Computed values

formula; space group; case; functional; remark; result
orthorhombic Sr₂VMoO₆; Pmmm; -; r2SCAN+U; -; largest on-site spin moment (sphere-integrated) 1.33 μ_B
Zn2TiWO6; R3; -; r2SCAN+U; has imaginary modes; "phonon ω_min (imaginary modes negative) -179 1/cm; max. phonon frequency 736 1/cm; ωLO,max at Γ 736 1/cm"
orthorhombic Cs₅GeAs₃; Pnma; -; r2SCAN+rVV10; -; "density-of-states mass of conduction electrons 2.2 m_e; 300 K effective density of conduction-band states NC 8.1e+19 cm^-3; energy offset of the second conduction band from the first 0.00 eV; effective mass of holes 3.4 m_e; valence band DOS mass 3.9 m_e; effective valence band density of states (300 K) 1.9e+20 cm^-3"
rhombohedral ScCa₂BiO₆; R3; -; M06-SX; -; calculated bandgap energy 4.4 eV
orthorhombic Mg₂RhAg₂; Cmmm; -; r2SCAN; -; "4d-projected local density of states at the Fermi level per eV per rhodium atom 0.26; 4d-projected local density of states at the Fermi level per eV per silver atom 0.022"
R-3m Sr2NBr(10-14) on Pm-3m ScF3(110); -; -; r2SCAN+rVV10 with HSE06 band edges; -; "band offset VBM(Sr₂NBr) − VBM(ScF₃) 5.78 eV; band offset CBM(Sr₂NBr) − CBM(ScF₃) -0.14 eV"
LaErIr2; P4/mmm; (114) surface; PBEsol; -; surface energy per unit area 1.4 J/m2
rhombohedral Ba₇In(BO₃)₆; R3̄; -; r2SCAN; -; ΔHf -2.9 eV per atom